CeAg3Sb2 (P-3m1) / DFT-LDA (remark: another spin order may be lower) / magnetic moment per formula unit 0.95 μB
Ba2La2Zn13 (R-3m) / r²SCAN+rVV10 / magnetic moment per formula unit 0.00 μB
Cs2PtAu2 (Cmce) / r²SCAN+rVV10 / magnetic moment per formula unit 0.00 μB
Bi8Fe5Cr3O24 (P1) / r²SCAN+U / magnetic moment per formula unit 2.0 μB
Mg3Mn5O4(BO3)4 (P1) / r2SCAN meta-GGA (remark: the magnetic order is undecided) / magnetic moment per formula unit 5.00 μB
B2 NiMn (Pm-3m) / r2SCAN meta-GGA / magnetic moment per formula unit 4.83 μB
LiAlW2Si3N8 (Pm) / r2SCAN meta-GGA / magnetic moment per formula unit 0.00 μB
K2Cu3S3 (P-62m) / r²SCAN+rVV10 / magnetic moment per formula unit 0.00 μB
ThTe2 (thorium ditelluride) (P4/n) / r²SCAN+rVV10 / magnetic moment per formula unit 0.00 μB
Hf7TiO16 (P1) / HSE06 hybrid DFT / magnetic moment per formula unit 0.00 μB
Er2SbSe (R-3m) / r2SCAN meta-GGA (remark: another spin order may be lower) / magnetic moment per formula unit 5.05 μB
Y3NiSi3 (C2/m) / r2SCAN meta-GGA (remark: the magnetic order is undecided) / magnetic moment per formula unit 0.67 μB
NaCl-type magnesium telluride / r²SCANh / magnetic moment per formula unit 0.00 μB
TaPd7 (C2/m) / r2SCAN meta-GGA / magnetic moment per formula unit 0.00 μB
Ca5Y4Ge10 (Amm2) / r2SCAN meta-GGA / magnetic moment per formula unit 0.00 μB
YThSe4 (P4mm) / optB86b-vdW / magnetic moment per formula unit 0.00 μB